First-principles data

Q: What does rVV10 give for C₃H₅AuIN [#11]?
A: The unit-cell volume is 318.1 Å³ and the number of formula units Z is 2.

Q: What does DFT-PBEsol give for La₂CoCuSb₄ [#115]?
A: The unit cell volume (8 atoms) is 190.2 Å³ and the volume per atom is 23.78 Å³.

Q: What does r2SCAN+rVV10 give for BaTaN2 [P4/nmm]?
A: The cell volume V is 135.4 Å³ and the number of atoms in the cell is 8.

Task: estimate the DFT-HSE06 result for Mg₃ZnO₄ [#221].
Answer: volume of the conventional unit cell (8 atoms) 75.28 Å³

Q: What does PET-OMat-S (machine-learned potential) give for ZrRuPdGa [#216]?
A: The volume of the conventional unit cell is 259.5 Å³, the number of formula units Z is 4 and the volume per atom is 16.22 Å³.

Q: What does r2SCAN+rVV10 give for CuSO4·H2O [P-1]?
A: The cell volume (18 atoms) is 172.4 Å³.

Task: estimate the DFT-r2SCAN result for SrCeH₅ [#9].
Answer: volume of the conventional unit cell 356.2 Å³ and number of formula units Z 4

Q: What does DFT-r2SCAN give for Na₆CrO₄(O₂)₂ [#157]?
A: The unit cell volume (Z = 1) is 190.5 Å³.

Q: What does DFT-r2SCAN give for B1 titanium carbide?
A: The cell volume V (Z = 4) is 81.06 Å³ and the volume per atom is 10.13 Å³.

Q: What does DFT-PBE give for HfPdBi [#107]?
A: The conventional cell volume (Z = 2) is 133.7 Å³.

Q: What does DFT-PBEsol give for Cd2Ge2As3P [C2]?
A: The cell volume is 387.7 Å³, the number of atoms in the cell is 16 and the volume per atom is 24.23 Å³.

Task: estimate the PET-OMAD-S (machine-learned potential) result for gallium arsenide [#194].
Answer: cell volume V 75.93 Å³, number of formula units Z 2 and volume per atom 18.98 Å³

Q: What does HISS give for Cd6HfO8 [Fm-3m]?
A: The unit cell volume is 816.1 Å³ and the number of formula units Z is 4.

Task: estimate the DFT-r2SCAN result for BaPbSnO4 [Cmcm].
Answer: cell volume (Z = 4) 441.9 Å³ and volume per atom 15.78 Å³

Q: What does r2SCAN+rVV10 give for HgGa2Al2 [R-3m]?
A: The unit cell volume (hexagonal axes, 15 atoms) is 276.6 Å³.

Task: estimate the r2SCAN+D3(BJ) result for carbon diselenide [#62].
Answer: cell volume (Z = 4) 350.6 Å³

Q: What does DFT-HSE06 give for SrPdSb [#194]?
A: The cell volume V (Z = 2) is 164.4 Å³.

Q: What does DFT-PBE give for YLuO3 [P-3m1]?
A: The volume of the unit cell (Z = 2) is 132.1 Å³.

Task: estimate the SevenNet-l3i5+D3(BJ) (machine-learned potential) result for La₂Au₂S₅O [#1].
Answer: conventional cell volume 220.2 Å³ and number of formula units Z 1

Q: What does r2SCAN+SOC give for IrNiSi₂ [#26]?
A: The volume of the conventional unit cell is 104.9 Å³, the number of formula units Z is 2 and the volume per atom is 13.11 Å³.

Q: What does DFT-PBEsol give for Na₃Mn₂AsO₆ [#12]?
A: The unit cell volume (Z = 2) is 263.7 Å³.

Task: estimate the rMS-RPBEl result for AlSiO3 [P-31m].
Answer: cell volume (10 atoms) 115.8 Å³

Q: What does DFT-PBE give for L12 TaRh₃?
A: The conventional cell volume is 58.95 Å³ and the number of formula units Z is 1.

Task: estimate the DFT-r2SCAN result for HfTaRu₂ [#225].
Answer: conventional cell volume 259.7 Å³ and number of formula units Z 4

Q: What does DFT-HSE06 give for RbNaBe₂(BO₃)₂ [#164]?
A: The volume of the conventional unit cell is 153.6 Å³ and the number of atoms in the cell is 12.

Q: What does PET-OMat-S (machine-learned potential) give for Hf₃CN₂ [#164]?
A: The unit-cell volume (Z = 1) is 71.83 Å³.

Task: estimate the DFT-r2SCAN result for YInSe₂ [#166].
Answer: unit cell volume (hexagonal axes) 343.2 Å³ and number of atoms in the cell 12

Q: What does r2SCAN+rVV10 give for Li₄I₂BrCl [#82]?
A: The cell volume is 431.2 Å³ and the number of formula units Z is 2.

Q: What does DFT-PBE give for Ag₃Al₄ [#38]?
A: The unit cell volume (Z = 2) is 242.9 Å³.

Task: estimate the DFT-r2SCAN result for Ba₂Nb₃O₇ [#123].
Answer: unit-cell volume 490.3 Å³ and number of atoms in the cell 36

Q: What does DFT-r2SCAN give for NaBSe2 [Pmna]?
A: The volume of the unit cell is 416.8 Å³ and the number of formula units Z is 4.

Q: What does PET-MAD-S 1.6 (machine-learned potential) give for Na₂LiTe₃ [#63]?
A: The unit cell volume is 711.8 Å³ and the number of atoms in the cell is 24.